We ran DFT (r2SCAN) on SiPN3 (P21) (at 600 K) and found that its intragrain lattice thermal conductivity along a for a grain size of 100 nm is 20 W m⁻¹ K⁻¹, its κ$_{L}$ ∥ b (within one 100 nm grain) is 22 W m⁻¹ K⁻¹ and its grain-interior phonon thermal conductivity parallel to c at 100 nm grain size is 22 W m⁻¹ K⁻¹.

We ran DFT (r2SCAN) on ScVCo$_{2}$Sb$_{2}$ (#31) (temperature: 600 K) and found that its intragrain lattice thermal conductivity along a for a grain size of 100 nm is 4.0 W m⁻¹ K⁻¹, its κ$_{L}$ ∥ b (within one 100 nm grain) is 3.2 W m⁻¹ K⁻¹ and its grain-interior phonon thermal conductivity parallel to c at 100 nm grain size is 4.2 W m⁻¹ K⁻¹.

We ran DFT (r2SCAN) on AlSbO$_{4}$ (#109) (temperature: 600 K) and found that its intragrain lattice thermal conductivity along a for a grain size of 100 nm is 7.7 W m⁻¹ K⁻¹, its κ$_{L}$ ∥ b (within one 100 nm grain) is 7.7 W m⁻¹ K⁻¹ and its grain-interior phonon thermal conductivity parallel to c at 100 nm grain size is 8.9 W m⁻¹ K⁻¹.

We ran DFT (r2SCAN) on Na2Er2O(BO3)2 (P21/c) (at 300 K) and found that its intragrain lattice thermal conductivity along a for a grain size of 100 nm is 1.0 W m⁻¹ K⁻¹, its κ$_{L}$ ∥ b (within one 100 nm grain) is 1.6 W m⁻¹ K⁻¹ and its grain-interior phonon thermal conductivity parallel to c at 100 nm grain size is 1.5 W m⁻¹ K⁻¹.